Calculations on wurtzite LiBr (P63mc) with the relaxation of a second structure type (r²SCAN+rVV10) yield a DFT bandgap shift ΔE$_g$ on going to the rocksalt phase of 0.33 eV and a volume change on transformation to the rock-salt structure of -17.8 %.
Calculations on LaAu$_2$Sn (Fm-3m) with r2SCAN yield a nearest-neighbour bond length d(Au–Sn) of 3.13 angstrom and a nearest-neighbour bond length d(La–Au) of 3.13 angstrom.
Calculations on FeVSe$_3$ (P1) with r²SCAN+rVV10 yield a cohesive energy (E$_{coh}$) of 4.21 eV/atom and a density of 5.30 g/cc.
Calculations on PuSn$_3$ (Pm-3m) with r2SCAN yield a Raman scattering efficiency of the most intense mode of 0 ×10⁻⁹ per cm per sr and a total Raman efficiency S$_{tot}$ of 0 ×10⁻⁹ per cm per sr.
Calculations on Ta$_2$Rh$_3$Au (Pm) with r²SCAN+D3(BJ)-ATM yield a N(E) within ~0.4 eV of E$_F$ of 0.610 states/eV per atom and a ΔH$_{mix}$ relative to TaRh$_2$ (Cmcm) and TaAu$_2$ (Cmcm) of -11.63 meV/atom.
With r²SCAN+rVV10, we obtain for I4/mmm HfH2(112) on Pnna GeAsSe(001) a shortest distance across the interface of 2.61 angstrom and an interface dipole of -1.36 eV.
Calculations on DySI (Pmmn) (temp. 600 K) with r²SCAN+rVV10 yield a median mean free path Λ of thermal energy carriers of 4.2 nm, a v$_{median}$ of heat-carrying phonons of 1.6 km s⁻¹ and a median lifetime of heat-carrying phonons of 3.1 ps.
Calculations on Ag$_2$CuAsSe$_4$ (I-4) with r2SCAN (remark: without LO-TO splitting) yield a highest-frequency Γ mode without LO–TO splitting of 244 1/cm.
With r²SCAN shifted to the HSE06 gap, we obtain for CeGdCu$_2$O$_2$Te$_2$ (P4mm) a calculated blueshift of the absorption onset from the bandgap of 0.43 eV, a lowest photon energy with direct absorption coefficient α$_{dir}$ ≥ 10 μm⁻¹ of 3.48 eV, a direct optical absorption coefficient α at λ = 589 nm of 0.00 per μm and an ideal PCE at 0.5 μm absorber thickness (direct transitions only) of 9.7 %.
With r2SCAN, we obtain for HfNiIrZn (I-4m2) a plasma frequency ω$_p$ of 4.96 eV, a r.m.s. Fermi speed of 6.87 ×10⁵ m/s, a product of electrical resistivity ρ and carrier mean free path λ of 13.9 ×10⁻¹⁶ Ω m², a lowest plasma frequency ω$_p$ of 2.62 eV, a maximum plasma energy ħω_p of 7.74 eV and a figure of merit ρλ along the optimal transport axis of 5.80 ×10⁻¹⁶ Ω m².
With r²SCAN+rVV10, we obtain for Ba$_2$La$_4$Sb$_3$O$_2$ (I4/mmm) an Im ε$_{inter}$ at ħω = 0.5 eV of 18, an Im ε$_{inter}$ at ħω = 0.75 eV of 20, an Im ε$_{inter}$ at ħω = 1 eV of 5.4, an Im ε$_{inter}$ at ħω = 1.25 eV of 7.4, an Im ε$_{inter}$ at ħω = 1.5 eV of 6.2 and an Im ε$_{inter}$ at ħω = 2 eV of 4.0.
Calculations on Ca$_5$Si$_2$N$_6$ (C2/c) with r2SCAN yield a Fröhlich α (electrons) of 1.92, a conduction-band polaron binding energy of 101 meV, an effective mass of the electron polaron of 0.71 m0, a hole Fröhlich parameter α$_h$ of 3.33, a hole polaron stabilization energy of 181 meV and an averaged LO-phonon energy E$_{LO}$ of 52 meV.
Calculations on Li-natrolite (Li$_2$Al$_2$Si$_3$O$_{10}$·2H$_2$O) with r2SCAN yield an elastic shear modulus of 24.5 GPa, an E-modulus of 61.8 GPa, a Poisson's ratio σ of 0.26, a density of 2.19 g/cc, a K of 42.5 GPa and a universal elastic anisotropy index of 1.6.
Calculations on C$_2$H$_6$Hg$_2$O$_6$S$_2$ (C2/c) with rVV10 (remark: doubtful) yield a hole effective mass m$_h$* harmonically averaged over directions of 1.209 m0.
Calculations on Sr$_2$Ag$_2$SeSF$_2$ (P4mm) with HSE06 yield a calculated band gap of 2.1 eV.
With r2SCAN, we obtain for Li$_4$GaOsO$_6$ (C2) a 2p orbital population per O atom (occupied states) of 5.1 and a mean energy of the filled oxygen 2p states measured from the valence band edge of -3.56 eV.
Calculations on Ba$_2$Mo$_2$NO$_5$ (P4/mmm) with MACE-MPA-0 (machine-learned potential) yield an atomic volume of 14 Å3/atom.
Calculations on CoGa$_2$ (P4/mmm) (-1% (110) biaxial strain) with rMGGAC yield a calculated band gap of 0.0 eV.
With r2SCAN, we obtain for Co4Ni4Pt5 (I4/m) a formation energy per atom of -0.1 eV/atom.
Calculations on TiCoIrGa (F-43m) with r²SCAN + spin-orbit coupling yield a magneto-crystalline anisotropy energy density K$_{MCA}$ of 0.18 MJ/m³ and a magnetocrystalline energy of 0.060 meV per magnetic atom.
With PBEsol, we obtain for CoNi7Si2Ge2 (Pm) (+2% biaxial strain in the (010) plane) a N(E) within ~0.4 eV of E$_F$ of 0.456 states/eV per atom, a total energy per atom referenced to zero strain of 6.569 meV/atom and an average in-plane stress (tensile positive) of 4.606 GPa.
With r2SCAN, we obtain for CaMg$_2$Se$_3$ (Immm) (temp. 300 K) an ω at 50% κ$_{ph}$ accumulation (100 nm grains) of 85 1/cm and an ω at 90% κ$_{ph}$ accumulation (100 nm grains) of 175 1/cm.
Calculations on Ta8Cd (I4/mmm) with MS0 yield a N(E) within ~0.2 eV of E$_F$ of 0.867 states/eV per atom.
Calculations on elpasolite Cs$_2$KYF$_6$ with r2SCAN yield a main component V$_{zz}$ of the EFG tensor at Cs of 0.00 ×10²¹ V/m², a main component V$_{zz}$ of the EFG tensor at K of 0.00 ×10²¹ V/m², a main component V$_{zz}$ of the EFG tensor at Y of 0.00 ×10²¹ V/m², a main component V$_{zz}$ of the EFG tensor at F of -0.148 ×10²¹ V/m² and an asymmetry parameter η of the F EFG tensor of 0.00.